{"formula": "Co2Si", "sg": "Pnma", "xc": "DFT-PBEsol", "unit cell volume [Å³]": 123.0, "number of atoms in the cell": 12}
{"formula": "MoZrSiC3", "sg": "P3m1, No. 156", "xc": "DFT-PBEsol", "unit cell volume [Å³]": 155.6, "number of formula units Z": 2}